Calculated properties

## rhombohedral Y₂AsSe [R3̄m, no. 166]
r2SCAN results
bulk modulus: 81 GPa

## Ti2Pt2Au [P4/mbm]
r2SCAN results
bulk modulus: 185 GPa

## cubic Ba₂AgSb [Fm3̄m, no. 225]
r²SCAN+rVV10 results
bulk modulus: 33 GPa

## tetragonal CoPtNi₂Al₄ [I4mm, no. 107]
PBEsol results
bulk modulus: 183 GPa

## orthorhombic Mg₂SnSiN₄ [P222₁, no. 17]
PET-MAD-S 1.6+D3(BJ) (machine-learned potential) results
bulk modulus: 154 GPa

## TaNbN2 [P63/mmc]
r2SCAN results
bulk modulus: 346 GPa

## monoclinic Ge₂Se₃ [P2₁/c, no. 14]
r²SCAN+rVV10 results
bulk modulus: 23 GPa

## monoclinic RbSb₂O₄(PO₄) [C2/c, no. 15]
r2SCAN results
bulk modulus: 92 GPa